Computed values

Task: estimate the PET-OMat-S+D3(BJ) (machine-learned potential) result for tetragonal VNaCs2ClF5 (space group I4mm, No. 107).
Answer: elastic tensor component C11 64.15 GPa, elastic tensor component C12 4.44 GPa, elastic tensor component C13 17.11 GPa, elastic tensor component C33 71.15 GPa and elastic tensor component C44 5.87 GPa

Q: What does HSE06 + spin-orbit coupling give for holes in the valence band of orthorhombic SrSi6N8 (space group Imm2, No. 44)?
A: The highest power factor normalised by the relaxation time at 300 K is 23 ×10¹⁰ W/(m K² s), the highest power factor normalised by the relaxation time at 600 K is 37 ×10¹⁰ W/(m K² s) and the highest power factor normalised by the relaxation time at 900 K is 42 ×10¹⁰ W/(m K² s).